DFT results

With derived from VASP (r2SCAN) and from the RPA on formation and cohesion (on r2SCAN's orbitals), we obtain for Ti4MoOs3 (space group #229) an absolute deviation of the functional's formation energy E_f from the RPA value of 0.10 eV atom⁻¹. With r2SCAN+rVV10, we obtain for monolayer GeS on Zr(0001) (remark: the sheet didn't stay whole) an ideal work of separation (unrelaxed) of 5.17 J m⁻², a contact work function of 4.34 eV and a shift of the vacuum level caused by the 2D overlayer of 0.333 eV. With HSE06, we obtain for N at an interstitial site in AlO glass (atomic ratio Al:O = 40:60) (remark: this method missed its lab check; a learned potential made the glass; often inside a band) a standard deviation over sites of the vertical charge transition level above the VBM, charge -2 to -3 of 0.82 eV. Calculations on the (010) surface plane of scandium sesquitelluride (Sc2Te3) (space group #12) (outermost layer ScTe2, subsurface Sc2Te2, from the bulk band edges) with r2SCAN+rVV10 yield a surface electron affinity χ of 4.63 eV. With r²SCAN, we obtain for Y5AgGa4 (space group #123) an elastic shear modulus of 35.6 GPa, a modulus of elasticity of 91.4 GPa, a transverse contraction ratio of 0.28, a calculated density of 6.02 g/cm3, a bulk modulus B of 70.2 GPa and an AU of 1.1. With AM05, we obtain for ScIrRhSi2 (space group I-4m2) a DOS within ~0.2 eV of EF of 0.388 states/eV per atom. As measured, unstrained Ac2O3 (hexagonal La2O3 type, P-3m1) has a density of 9.19 g/cm³ (X-ray diffraction). As measured, unstrained Ac2O3 (hexagonal, P-3m1) has a = 4.078 Å. Calculations on actinium sesquioxide (Ac2O3) (space group #164) (biaxially strained by -1% in the (0001) plane) with HSE06 yield a lattice parameter along the a axis of 4.036 Å, a c lattice constant of 6.395 Å, a calculated density of 9.242 g/cm3, an average distance from each atom to its closest neighbor of 2.511 Å, a minimum first-shell coordination distance d_min of O of 2.436 Å and a longest center-to-vertex distance in the O coordination polyhedron of 2.814 Å. Calculations on a defect pair of a C substitutional on N and a Hf substitutional on Si in β-trisilicon tetranitride with HSE06 yield a (+/0) charge transition level above the VBM of 1.26 eV, a (+/0) charge transition level below the CBM of 4.52 eV, a (0/−) charge transition level above the VBM of 1.80 eV and a (0/−) charge transition level below the CBM of 3.98 eV. Calculations on Na4PbSi2Se6 (space group #5) with HSE06 yield a calculated direct band gap of 2.81 eV, a calculated energy gap including spin-orbit interaction of 2.28 eV and a calculated direct band gap with SOC of 2.56 eV. With r2SCAN with HSE06 band edges, we obtain for Ge on Sn's site in rutile SnO2 (space group P42/mnm) a ZPL (e⁻ capture at q = +1) of 2.49 eV, a Franck–Condon shift for electron capture at charge +1 of 0.91 eV, an average phonon energy ⟨ħω⟩ for electron trapping at a defect of charge +1 of 55 meV, a lower-bound estimate of the Huang–Rhys parameter S for electron trapping in charge state +1 of 16.6, a configuration-coordinate crossing-point barrier for electron capture by the +1 charge state of 0.69 eV and a peak photon energy emitted if electron capture by the +1 charge state is radiative of 1.58 eV. Calculations on YCuAl2 (space group Cmcm) with r²SCAN yield an average Bader volume per Y atom of 16.6 Å^3, an average Bader volume per Cu atom of 25.9 Å^3 and an average Bader volume per Al atom of 15.3 Å^3. Calculations on the (001) surface plane of K5Te (space group #59) with r²SCAN yield a specific surface energy of 0.09 J m⁻². With r²SCAN, we obtain for Pd8Cu3 (space group #12) a N(EF) of 1.11 per eV per atom. Calculations on Ca2AmSbO6 (space group #7) with HSE06 yield a calculated direct band gap of 3.28 eV. Calculations on Sc4S (space group #166) with HISS yield a volume per atom of 22.9 A^3/atom. Calculations on Na2SrMnBr6 (space group R3) with r2SCAN+U+rVV10 yield an electron DOS effective mass of 0.23 mₑ, an effective conduction band density of states (300 K) of 2.7e+18 cm^-3, an energy difference from the first conduction band to the next with the same spin of 1.67 eV, an energy of the opposite-spin conduction band minimum above the CBM of 0.23 eV, a hole mass of 6.7 mₑ and a hole DOS mass mdh of 8.9 mₑ. Calculations on Heusler YMgZn2 with r²SCAN yield a r2SCAN resistivity of a square wire of width 8 nm at room temperature of 22.7 μΩ-cm. With AM05, we obtain for the (0001) surface plane of RhPt4 (space group #166) (11.2 Å slab) a DOS within ~0.2 eV of EF of 1.917 states/eV per atom. Calculations on La3ScAu2 (space group #72) with r²SCAN yield an avg. Bader charge (La) of 1.14 e, an avg. Bader charge (Sc) of 1.48 e and an avg. Bader charge (Au) of -2.45 e. Calculations on CaPdSn2 (space group #62) with PET-OMAD-S (machine-learned potential) (remark: without LO-TO splitting) yield a top zone-centre optical mode of 195 cm⁻¹. Calculations on Ba3Fe3NbSi2O14 (space group #150) with r2SCAN+U (remark: without LO-TO splitting) yield a top zone-centre optical mode of 987 cm⁻¹. With r²SCAN, we obtain for Mg2Rh5AlSi2 (space group #127) a volume per atom of 14.5 A^3/atom. With r²SCAN, we obtain for Ni3IrS8 (space group #164) an elastic shear modulus of 29 GPa and a modulus of elasticity of 73 GPa. Calculations on NiPt5 (space group #65) with r2SCAN+SOC yield a magnetocrystalline anisotropy coefficient of 1.93 MJ/m³ and a MAE of 1.1 meV per magnetic atom.